Simulation summary

nickel(111)/hafnium oxide (110) (polar orthorhombic hafnia structure) interface by r2SCAN+rVV10 with HSE06 band edges → n-SBH 2.86 eV; vs lab value: Ni on HfO2: Schottky barrier for electrons 3.4 eV (ALD film on (100) Si, internal photoemission)